Q: What does GGA-PBEsol give for Cs₂Na₂Cd₂Te₃Se in C2 (remark: doubtful)?
A: The average high-frequency dielectric constant is 6.038 and the directionally averaged long-wavelength refractive index is 2.457.

Q: What does r2SCAN meta-GGA give for BeCdZn₂Se₄ in R3m (with the lattice vectors of BeCdZn₂S₄)?
A: The average high-frequency dielectric constant is 6.306, the directionally averaged long-wavelength refractive index is 2.511 and the birefringence (ne − no) is 0.060.

Q: What does GGA-PBEsol give for MgCd₂AsClI₂ in Pm (remark: doubtful)?
A: The average high-frequency dielectric constant is 5.316 and the directionally averaged long-wavelength refractive index is 2.306.

Task: estimate the GGA-PBEsol result for Rb₃CO₃F in P6₃/m.
Answer: average high-frequency dielectric constant 2.431, directionally averaged long-wavelength refractive index 1.559 and birefringence (ne − no) -0.104

Q: What does r2SCAN meta-GGA give for InGaSeS in Pm (remark: doubtful)?
A: The average high-frequency dielectric constant is 7.022 and the directionally averaged long-wavelength refractive index is 2.650.

Task: estimate the GGA-PBEsol result for Ga₅P₃As₂ in Imm2 (remark: doubtful).
Answer: average high-frequency dielectric constant 11.75, κl,avg (300 K) 30.99 W m-1 K-1, Tr(κL)/3 at 300 K with zero isotopic mass variance 31.75 W m-1 K-1 and directionally averaged long-wavelength refractive index 3.428

Q: What does GGA-PBEsol give for chalcopyrite AgAlSe₂ (-2% uniaxial strain parallel to [100]) (remark: doubtful)?
A: The average high-frequency dielectric constant is 7.403 and the directionally averaged long-wavelength refractive index is 2.721.
As measured, unstrained AgAlSe2 (chalcopyrite, I-42d) has a refractive index of 2.47.

Q: What does DFT-LDA give for Cs₂CaBr₂I₂ in I4/mmm?
A: The average high-frequency dielectric constant is 3.116, the directionally averaged long-wavelength refractive index is 1.765 and the birefringence (ne − no) is 0.016.

Task: estimate the r2SCAN meta-GGA result for CsRbAuCl in R3m.
Answer: average high-frequency dielectric constant 2.942, directionally averaged long-wavelength refractive index 1.715 and birefringence (ne − no) -0.046

Q: What does GGA-PBEsol give for Y₃BiO₄Se₂ in Amm2?
A: The average high-frequency dielectric constant is 7.404 and the directionally averaged long-wavelength refractive index is 2.721.

Task: estimate the GGA-PBEsol result for Sc₂GaAl₃P₆ in P31m.
Answer: average high-frequency dielectric constant 9.333 and directionally averaged long-wavelength refractive index 3.055

Task: estimate the GGA-PBEsol result for Cs₂Al₂Se₃S in Pm.
Answer: average high-frequency dielectric constant 3.633 and directionally averaged long-wavelength refractive index 1.906

Task: estimate the GGA-PBEsol result for MgIn2SeSTe2 in P1 (remark: doubtful).
Answer: average high-frequency dielectric constant 7.892 and directionally averaged long-wavelength refractive index 2.809

Q: What does r2SCAN+D3(BJ)-ATM give for Cs₂GaCl₅ in I4mm?
A: The average high-frequency dielectric constant is 2.533, the directionally averaged long-wavelength refractive index is 1.592 and the birefringence (ne − no) is -0.035.

Task: estimate the GGA-PBEsol result for Y₂InCu₃O₆ in C2/m.
Answer: average high-frequency dielectric constant 5.241 and directionally averaged long-wavelength refractive index 2.289

Task: estimate the AK13 result for CdGeTeO₆ in P312.
Answer: average high-frequency dielectric constant 3.490, directionally averaged long-wavelength refractive index 1.868 and birefringence (ne − no) -0.156

Q: What does GGA-PBEsol give for SrPb₂Te₃ in P3̄m1 (remark: doubtful)?
A: The average high-frequency dielectric constant is 13.89, the κl,avg (300 K) is 1.399 W m-1 K-1, the lattice thermal conductivity perpendicular to the c axis at 300 K is 1.349 W m-1 K-1, the c-axis lattice thermal conductivity at 300 K is 1.499 W m-1 K-1, the Tr(κL)/3 at 300 K with zero isotopic mass variance is 1.403 W m-1 K-1 and the directionally averaged long-wavelength refractive index is 3.727.

Task: estimate the GGA-PBEsol result for InGaAl₂N₄ in R3m (remark: doubtful).
Answer: average high-frequency dielectric constant 5.923 and directionally averaged long-wavelength refractive index 2.434

Task: estimate the GGA-PBEsol result for CdZn₄STe₄ in I4̄ (with the lattice vectors of MgZn₄STe₄) (remark: doubtful).
Answer: average high-frequency dielectric constant 8.702 and directionally averaged long-wavelength refractive index 2.950

Q: What does DFT-LDA give for LiBrF₄ in I4̄?
A: The average high-frequency dielectric constant is 2.261, the directionally averaged long-wavelength refractive index is 1.504 and the birefringence (ne − no) is -0.262.

Q: What does GGA-PBEsol give for Mg₂BeHgS₄ in R3m (remark: doubtful)?
A: The average high-frequency dielectric constant is 5.587, the κl,avg (300 K) is 2.181 W m-1 K-1, the lattice thermal conductivity perpendicular to the c axis at 300 K is 2.871 W m-1 K-1, the c-axis lattice thermal conductivity at 300 K is 0.801 W m-1 K-1, the Tr(κL)/3 at 300 K with zero isotopic mass variance is 2.204 W m-1 K-1 and the directionally averaged long-wavelength refractive index is 2.364.

Q: What does DFT-LDA give for Al₃GaP₂As₂ in Amm2 (+1.6% uniaxial strain parallel to [100]) (remark: doubtful)?
A: The average high-frequency dielectric constant is 9.851 and the directionally averaged long-wavelength refractive index is 3.139.

Task: estimate the r2SCAN+D4 result for CsSrTlCl₆ in P312.
Answer: average high-frequency dielectric constant 2.568, directionally averaged long-wavelength refractive index 1.603 and birefringence (ne − no) -0.068

Q: What does GGA-PBEsol give for Cu₂InAlO₄ in P2/m (remark: doubtful)?
A: The average high-frequency dielectric constant is 5.496 and the directionally averaged long-wavelength refractive index is 2.344.